First-principles data

At the r²SCAN level, Sc3AgZn2 (P4/mmm) shows an interband imaginary permittivity ε″ at 3 eV of 9.3 and an interband imaginary permittivity ε″ at 5 eV of 7.2.

At the r²SCAN level, Sc4Rh2InGa (R-3m) shows an interband imaginary permittivity ε″ at 3 eV of 13 and an interband imaginary permittivity ε″ at 5 eV of 10.

According to r²SCAN, Ba2Pd17 (R-3m) has an interband imaginary permittivity ε″ at 3 eV of 11 and an interband imaginary permittivity ε″ at 5 eV of 5.6.

At the r²SCAN level, ScCu2Zn4 (I4/mmm) shows an interband imaginary permittivity ε″ at 0.5 eV of 43, an interband imaginary permittivity ε″ at 0.75 eV of 38, an interband imaginary permittivity ε″ at 1 eV of 39, an interband imaginary permittivity ε″ at 1.25 eV of 27, an interband imaginary permittivity ε″ at 1.5 eV of 21 and an interband imaginary permittivity ε″ at 2 eV of 19.

According to r²SCAN, ZrAuSn2 (P4/nmm) has an interband imaginary permittivity ε″ at 3 eV of 18 and an interband imaginary permittivity ε″ at 5 eV of 9.0.

According to r²SCAN, ScMgZn2 (P63/mmc) has an interband imaginary permittivity ε″ at 0.5 eV of 27, an interband imaginary permittivity ε″ at 0.75 eV of 32, an interband imaginary permittivity ε″ at 1 eV of 31, an interband imaginary permittivity ε″ at 1.25 eV of 31, an interband imaginary permittivity ε″ at 1.5 eV of 26 and an interband imaginary permittivity ε″ at 2 eV of 17.

According to r²SCAN, BaLa3Mg4 (Pmmm) has an interband imaginary permittivity ε″ at 0.5 eV of 46, an interband imaginary permittivity ε″ at 0.75 eV of 31, an interband imaginary permittivity ε″ at 1 eV of 30, an interband imaginary permittivity ε″ at 1.25 eV of 29, an interband imaginary permittivity ε″ at 1.5 eV of 23 and an interband imaginary permittivity ε″ at 2 eV of 15.

At the r²SCAN level, HfTaW (Imma) shows an interband imaginary permittivity ε″ at 0.5 eV of 50, an interband imaginary permittivity ε″ at 0.75 eV of 40, an interband imaginary permittivity ε″ at 1 eV of 36, an interband imaginary permittivity ε″ at 1.25 eV of 33, an interband imaginary permittivity ε″ at 1.5 eV of 26 and an interband imaginary permittivity ε″ at 2 eV of 27.

According to r²SCAN, AgGa5Al6 (C2/m) has an interband imaginary permittivity ε″ at 3 eV of 7.1 and an interband imaginary permittivity ε″ at 5 eV of 1.5.

At the r²SCAN level, CaRu2SiC (Cmcm) shows an interband imaginary permittivity ε″ at 3 eV of 14 and an interband imaginary permittivity ε″ at 5 eV of 7.0.

According to r²SCAN, Cu15Si4 (I-43d) has an interband imaginary permittivity ε″ at 3 eV of 12 and an interband imaginary permittivity ε″ at 5 eV of 6.1.

At the r²SCAN level, Au7Sn2Ge2 (C2/m) shows an interband imaginary permittivity ε″ at 3 eV of 9.0 and an interband imaginary permittivity ε″ at 5 eV of 5.4.